First-principles data

* CuPt$_{3}$Y$_{4}$ [Pm, no. 6]: r2SCAN meta-GGA Im ε$_{inter}$ at ħω = 0.5 eV 54, Im ε$_{inter}$ at ħω = 0.75 eV 50, Im ε$_{inter}$ at ħω = 1 eV 39, Im ε$_{inter}$ at ħω = 1.25 eV 26, Im ε$_{inter}$ at ħω = 1.5 eV 19, Im ε$_{inter}$ at ħω = 2 eV 12
* Pd$_{4}$ScSn$_{2}$Y [R-3m, no. 166]: r2SCAN meta-GGA Im ε$_{inter}$ at ħω = 0.5 eV 48, Im ε$_{inter}$ at ħω = 0.75 eV 30, Im ε$_{inter}$ at ħω = 1 eV 20, Im ε$_{inter}$ at ħω = 1.25 eV 26, Im ε$_{inter}$ at ħω = 1.5 eV 19, Im ε$_{inter}$ at ħω = 2 eV 11
* Sr4Cu3Ag [Pmm2]: r2SCAN meta-GGA Im ε$_{inter}$ at ħω = 0.5 eV 23, Im ε$_{inter}$ at ħω = 0.75 eV 42, Im ε$_{inter}$ at ħω = 1 eV 26, Im ε$_{inter}$ at ħω = 1.25 eV 17, Im ε$_{inter}$ at ħω = 1.5 eV 14, Im ε$_{inter}$ at ħω = 2 eV 10
* InLaY$_{6}$ [P4/mmm, no. 123]: r2SCAN meta-GGA Im ε$_{inter}$ at ħω = 0.5 eV 61, Im ε$_{inter}$ at ħω = 0.75 eV 54, Im ε$_{inter}$ at ħω = 1 eV 42, Im ε$_{inter}$ at ħω = 1.25 eV 33, Im ε$_{inter}$ at ħω = 1.5 eV 25, Im ε$_{inter}$ at ħω = 2 eV 16
* In$_{2}$SrY [P4/mmm, no. 123]: r2SCAN meta-GGA Im ε$_{inter}$ at ħω = 3 eV 7.9, Im ε$_{inter}$ at ħω = 5 eV 3.9
* MgZrZn17 [R3m]: r2SCAN meta-GGA Im ε$_{inter}$ at ħω = 0.5 eV 88, Im ε$_{inter}$ at ħω = 0.75 eV 85, Im ε$_{inter}$ at ħω = 1 eV 66, Im ε$_{inter}$ at ħω = 1.25 eV 47, Im ε$_{inter}$ at ħω = 1.5 eV 38, Im ε$_{inter}$ at ħω = 2 eV 36
* Sr2IrCuN [P4/mmm]: r2SCAN meta-GGA Im ε$_{inter}$ at ħω = 3 eV 8.1, Im ε$_{inter}$ at ħω = 5 eV 2.8
* N$_{2}$PuU [R-3m, no. 166]: r2SCAN meta-GGA Im ε$_{inter}$ at ħω = 0.5 eV 19, Im ε$_{inter}$ at ħω = 0.75 eV 23, Im ε$_{inter}$ at ħω = 1 eV 15, Im ε$_{inter}$ at ħω = 1.25 eV 19, Im ε$_{inter}$ at ħω = 1.5 eV 28, Im ε$_{inter}$ at ħω = 2 eV 13
* NiPSiZr [P4/nmm, no. 129]: r2SCAN meta-GGA Im ε$_{inter}$ at ħω = 3 eV 16, Im ε$_{inter}$ at ħω = 5 eV 12
* Br$_{5}$Na$_{2}$Pt [Cmcm, no. 63]: r2SCAN+rVV10 Im ε$_{inter}$ at ħω = 0.5 eV 0.00, Im ε$_{inter}$ at ħω = 0.75 eV 0.00, Im ε$_{inter}$ at ħω = 1 eV 0.06, Im ε$_{inter}$ at ħω = 1.25 eV 0.29, Im ε$_{inter}$ at ħω = 1.5 eV 0.45, Im ε$_{inter}$ at ħω = 2 eV 0.47
* Co$_{2}$Sc$_{2}$Sn [Cmmm, no. 65]: r2SCAN meta-GGA Im ε$_{inter}$ at ħω = 3 eV 16, Im ε$_{inter}$ at ħω = 5 eV 7.9
* CeSi (cerium monosilicide) [Pnma, no. 62]: r2SCAN meta-GGA Im ε$_{inter}$ at ħω = 0.5 eV 42, Im ε$_{inter}$ at ħω = 0.75 eV 33, Im ε$_{inter}$ at ħω = 1 eV 25, Im ε$_{inter}$ at ħω = 1.25 eV 21, Im ε$_{inter}$ at ħω = 1.5 eV 17, Im ε$_{inter}$ at ħω = 2 eV 15